First-principles data

Within HSE, N<sub>Te</sub> in CsNaTe [No. 129] is found to have a (+2/+1) CTL above the VBM of 0.63 eV, a (+2/+1) CTL below the CBM of 2.26 eV, a (+1/0) CTL above the VBM of 1.17 eV, a (+1/0) CTL below the CBM of 1.72 eV, a (0/−1) CTL above the VBM of 2.60 eV and a (0/−1) CTL below the CBM of 0.29 eV.
C<sub>P</sub> in skutterudite IrP<sub>3</sub> was studied in HSE, where its (0/−1) CTL above the VBM equals 0.00 eV and its (0/−1) CTL below the CBM equals 0.72 eV.
Within HSE, Ag<sub>i</sub> in a-Ti<sub>33.33</sub>O<sub>66.67</sub> (at.%) (site-averaged) (remark: this method failed its lab check; a learned potential made the glass) is found to have a (+2/+1) CTL above the VBM of 1.19 eV and a (+2/+1) CTL below the CBM of 3.05 eV.
Within HSE, Cd<sub>i</sub> in CdCsH<sub>5</sub>Rb<sub>2</sub> [No. 140] is found to have a (+2/0) CTL above the VBM of 1.95 eV, a (+2/0) CTL below the CBM of 1.84 eV, a (0/−1) CTL above the VBM of 3.21 eV, a (0/−1) CTL below the CBM of 0.58 eV, a (−1/−2) CTL above the VBM of 3.22 eV and a (−1/−2) CTL below the CBM of 0.57 eV.
Within r2SCAN with HSE06 band edges, H<sub>i</sub> in KO<sub>13</sub>P<sub>4</sub>Ta [No. 19] is found to have a (+1/0) CTL above the VBM of 3.95 eV and a (+1/0) CTL below the CBM of 1.48 eV.
Within r2SCAN with HSE06 band edges, N<sub>O</sub> in KNaO<sub>5</sub>SmTa [No. 129] (Wyckoff position 2c at (0.25, 0.25, 0.96)) (remark: 4f levels left out) is found to have a (0/−1) CTL above the VBM of 1.86 eV and a (0/−1) CTL below the CBM of 3.21 eV.
Within r2SCAN with HSE06 band edges, interstitial O in MgHf2O5 [Cmcm] is found to have a (−1/−2) CTL above the VBM of 3.67 eV and a (−1/−2) CTL below the CBM of 2.79 eV.
Within HSE, C<sub>O</sub> in OZn [No. 186] (2b position, fractional coordinates 1/3, 2/3, 0.96) is found to have a (+4/+3) CTL above the VBM of 0.64 eV, a (+4/+3) CTL below the CBM of 1.79 eV, a (0/−1) CTL above the VBM of 2.20 eV and a (0/−1) CTL below the CBM of 0.24 eV.
Within HSE, N<sub>Te</sub> in Cd<sub>2</sub>Te<sub>3</sub>Zn [No. 9] (Wyckoff position 4a (0.12, 0.43, 0.36)) is found to have a (0/−1) CTL above the VBM of 0.05 eV and a (0/−1) CTL below the CBM of 1.71 eV.
Within HSE, Sb vacancy in GeSb2Te4 [R3m] (site 3a at 0 0 0.24) is found to have a (0/−1) CTL above the VBM of 0.00 eV, a (0/−1) CTL below the CBM of 0.40 eV, a (−1/−2) CTL above the VBM of 0.00 eV, a (−1/−2) CTL below the CBM of 0.40 eV, a (−2/−3) CTL above the VBM of 0.00 eV and a (−2/−3) CTL below the CBM of 0.40 eV.
Within HSE, the (V<sub>Se</sub> + Al<sub>Zn</sub>) complex in zinc blende SeZn is found to have a (+3/+1) CTL above the VBM of 0.75 eV and a (+3/+1) CTL below the CBM of 1.67 eV.
Within DD-RSH-CAM, H<sub>i</sub> in Hf<sub>2</sub>N<sub>2</sub>S [No. 164] is found to have a (+1/−1) CTL above the VBM of 1.37 eV and a (+1/−1) CTL below the CBM of 0.52 eV.